DFT results

With r²SCAN+rVV10, we obtain for a film of Pmmn Cu₃Ge(100) on Fm-3m PbSe(111) a minimum atom–atom distance between film and substrate of 2.73 Å and an interface dipole (ID) of 0.75 eV.
Calculations on Sb-121 Moessbauer spectrometry of monoclinic Al₂Pd₈Sb in C2/m with DFT (r2SCAN) yield a Sb Mössbauer shift δ (w.r.t. InSb) of 1.43 mm/s, a Sb Mössbauer quadrupole coupling constant e²qQ of 4.57 mm/s, a Vzz(Sb) of -10.4 ×10²¹ V/m² and an EFG asymmetry parameter η at the Sb site of 0.27.
With r²SCAN+rVV10, we obtain for monoclinic ZnCsSbSe₃ in P2₁/m an energy above the hull (EAH) of 29 meV/atom, a cohesive energy Ec of 3.04 eV atom⁻¹, a crystallographic density Dx of 4.83 g cm⁻³ and a ΔEf with SOC of -0.807 eV atom⁻¹.
With r²SCAN+rVV10, we obtain for rhombohedral PtSrBaSi in R3m a spectral width of the indefinite-permittivity range of 0.00 eV and an avg. Im ε_inter for λ from 800 to 2500 nm of 27.
With DFT (r2SCAN), we obtain for triclinic Al₃Ag₂ in P1 a perceptual lightness L* of 90, an a* (CIELAB colour) of 1, a yellowness (b*) of 1 and a CIELAB chroma of 2.
As measured, FeTi (Pm-3m) has a Debye temperature of 529 K (CsCl type, Mossbauer lattice temperature from 78-295 K slope, bare Fe atom mass assumed, 57Fe Mossbauer recoil-free fraction). With DFT (r2SCAN), we obtain for CsCl-type FeTi (remark: metallic, and in good metals electrons carry most of the heat) an electronic heat conductivity λe at 300 K by the Wiedemann–Franz–Lorenz law of 110 W/m·K, a B/G ratio of 1.77, a longitudinal wave speed cL of 7.31 km s⁻¹, a speed of sound (transverse waves) of 4.15 km s⁻¹, a mean acoustic wave velocity of 4.62 km s⁻¹, a Debye temperature of 589 K and a κ_min of 1.6 W/m·K.
With MACE-MPA-0 (machine-learned potential), we obtain for rhombohedral Mn₂PbMgTe₄ in R3m (remark: not the ground state) an average volume per atom of 36 Å3/atom.
Calculations on monoclinic CdPbOCl₂ in P2₁/c with DFT (r2SCAN) yield a vibrational free energy at 50 K of 31 meV/atom, a vibrational free energy at 100 K of 25 meV/atom, a vibrational free energy at 200 K of 1 meV/atom, a vibrational free energy at 298 K of -33 meV/atom, a vibrational free energy at 600 K of -180 meV/atom and a vibrational free energy at 1000 K of -434 meV/atom.
With DFT (r2SCAN), we obtain for tetragonal AlPd₈ in I4/mmm an elastic shear modulus of 48.2 GPa, a Young's modulus (Y) of 133 GPa, a negative ratio of transverse to axial strain of 0.38, a crystallographic density Dx of 11 g cm⁻³, an incompressibility K of 185 GPa and an AU of 2.1.
Calculations on tetragonal Bi₂Pd₉Sc in P4/mmm with DFT (r2SCAN) yield a plasma frequency of 2.71 eV, a Fermi velocity vF (rms) of 3.58 ×10⁵ m/s, a ρ0 × λ of 26.6 ×10⁻¹⁶ Ω m², a plasma frequency along the direction where it is lowest of 2.04 eV, a largest intraband plasma frequency of 2.99 eV and a ρλ product along the best axis of 22.0 ×10⁻¹⁶ Ω m².
With DFT-PBEsol, we obtain for tetragonal ZnAuHfSc in P4mm a Hill shear modulus of 39.96 GPa, a VRH-averaged elastic modulus E of 107.5 GPa, a c11 of 140.0 GPa, a c12 of 105.7 GPa, a c13 of 99.99 GPa and a c33 of 147.0 GPa.
Calculations on YCo2SiB in I4mm with DFT (r2SCAN) yield a bare intraband plasma frequency ħω_p of 4.70 eV, a lowest bare plasma energy over all polarisations of 3.83 eV, an energy of the lowest-lying plasmon of 17.41 eV, a localised surface plasmon Q factor (−ε1/ε2) for 633 nm light of 0.00, an αs (opaque sample) of 45 % and a visible light transmission (VLT) through a 10 nm film of 32 %.
Calculations on orthorhombic Pd₂Cu₂Ni₃Mo in Pmm2 (1 + 1 superlattice) with PET-OMat-S (machine-learned potential) yield a Hill shear modulus of 54.51 GPa, a VRH-averaged elastic modulus E of 148.2 GPa, a highest zone-center phonon frequency of the computed cell of 248.7 1/cm, a Poisson's ratio νH in the Hill approximation of 0.359, an aggregate compressional wave velocity VP of 5.009 km s⁻¹ and a shear sound speed (polycrystalline) of 2.348 km s⁻¹.
With DFT (r2SCAN), we obtain for tetragonal ZnLaPO in P4/nmm (at 600 K) a κ-weighted median phonon group velocity for transport along the most conductive direction of 2.0 km s⁻¹ and a τ_median of heat carriers along the axis of largest κ of 5.1 ps.
With r²SCAN+U, we obtain for NiFeSi2O6 in C2/c an energy above the hull (EAH) of 4 meV/atom and a crystallographic density Dx of 4.25 g cm⁻³.
With r²SCAN+rVV10, we obtain for AlNSeBr3 in P21/c a shortest N–Se distance of 1.81 Å, a shortest Al–N distance of 1.90 Å and a shortest Al–Br distance of 2.27 Å.
With r²SCAN+U, we obtain for ZnNiCr4O8 in Cm a Vzz(Zn) of -0.33 ×10²¹ V/m², an EFG asymmetry parameter η at the Zn site of 0.89, a magnitude of CQ(Zn) of 0.980 MHz, a highest Zn NQR frequency of 0.264 MHz, a Vzz(Ni) of -6.60 ×10²¹ V/m² and an EFG asymmetry parameter η at the Ni site of 0.20.
With r²SCAN+rVV10, we obtain for triclinic SnAu₂BaSeS₃ in P1 (at 300 K) a lattice component of thermal conductivity (κl) of 0.94 W/m·K, a lattice thermal conductivity without isotope scattering of 0.94 W/m·K, a κph with boundary scattering for 100 nm grains of 0.74 W/m·K, a lattice contribution to the thermal diffusivity of 0.64 mm²/s, a constant-volume volumetric heat capacity ρc_v of 1.46 MJ/(m³ K) and a heat-capacity-weighted anharmonic phonon linewidth as a percentage of frequency of 3.2.
With r²SCAN with spin–orbit coupling, we obtain for n-type carriers in tetragonal ordered Mg₀.₂Cd₀.₈S in I-4 a Seebeck coefficient at 600 K and a carrier concentration of 1e+18 cm⁻³ of -378 μV/K, a Seebeck coefficient at 600 K and a carrier concentration of 1e+19 cm⁻³ of -190 μV/K and a Seebeck coefficient at 600 K and a carrier concentration of 1e+20 cm⁻³ of -61 μV/K.
With r²SCAN+U, we obtain for Ba2FeScO6 in Fm-3m a bandgap pressure coefficient αP of 40.3 meV/GPa, a calculated V(dE_g/dV) of -6.05 eV, a calculated aV (lowest direct gap) of -5.49 eV, a logarithmic volume derivative of the magnetic moment of 0.89 and an incompressibility K of 150 GPa.
As measured, Sc (P63/mmc) has a bulk modulus of 57 GPa (293 K, adiabatic). With vdW-DF3-opt2, we obtain for hcp Sc in P63/mmc a K0 of 57 GPa.
Calculations on a-Lu₀.₆Zr₀.₄O₁.₀₃N₀.₄₄/GaN with DFT (r2SCAN) (remark: a learned potential made the glass) yield an insulator mass density ρ of 7.649 g cm⁻³ and a high-frequency dielectric constant of the insulator of 4.743.
With r²SCAN+rVV10, we obtain for tetragonal SnAlCuSe₄ in I-4 a phononic thermal conductivity κph parallel to the crystallographic a axis at 300 K from the BTE at the r2SCAN level of 4.62 W/m·K, a lattice contribution to the thermal conductivity along b at 300 K (Boltzmann transport, r2SCAN meta-GGA) of 4.62 W/m·K, a κph ∥ c (300 K, BTE, r2SCAN) of 5.97 W/m·K, a Λ50 at 300 K (phonon BTE, r2SCAN) of 95.6 nm, a lattice contribution to the thermal conductivity at 300 K (directional average, single isotope per element, r2SCAN + BTE) of 5.16 W/m·K and a four-phonon contribution to the total scattering rate of heat-carrying phonons at 300 K (BTE, r2SCAN) of 10.2 %.
With r²SCAN with HSE06 band edges, we obtain for a Pm-on-Sc substitution (Pm_Sc) in trigonal TiScSbO₆ in P-31c (in the growth that favours it most) a formation energy with the Fermi level at midgap of 0.25 eV.
Calculations on TiGe2 in Cmcm with DFT (r2SCAN) yield a R(450 nm) of 55 %, a R(550 nm) of 53 %, a R(633 nm) of 55 % and a R(650 nm) of 55 %.
With r²SCAN-L, we obtain for tetragonal AlGaSc in P4/nmm (remark: doubtful: it includes the strain energy of another functional's geometry) an E_f of -0.5 eV atom⁻¹.
With DFT (r2SCAN), we obtain for YPd4GaAl2 in R-3m a K0 of 122 GPa.
Calculations on the (10-10) facet of hexagonal ZnHf₂C in P6₃/mmc (11.2 Å film) with hybrid DFT (HSE06) yield a work function Φ of 3.8 eV.
Calculations on tetragonal Sn₄CrTi₂ in P4/mmm with DFT (r2SCAN) yield a maximum atomic magnetic moment μ_max of 3.82 μ_B, a magnetization of 0.36 T, an absolute spin polarisation at the Fermi level of 1 % and a FM stabilisation energy against the most favourable competing order of 42 meV per magnetic atom.
With DFT (r2SCAN), we obtain for CrCo2ZnC in P4/mmm a net magnetization of 0.9 Bohr magnetons per atom.
Calculations on monoclinic PuTl₂NaCl₆ in P2₁/c with r²SCAN+rVV10 yield a calculated energy gap of 1.1 eV.
With DFT (r2SCAN), we obtain for Hf4AuInC2 in P-6m2 a Vzz(In) of -26.8 ×10²¹ V/m², an EFG asymmetry parameter η at the In site of 0.00, a magnitude of CQ(In) of 501 MHz, a highest In NQR frequency of 83.5 MHz and an EFG asymmetry parameter η at the C site of 0.00.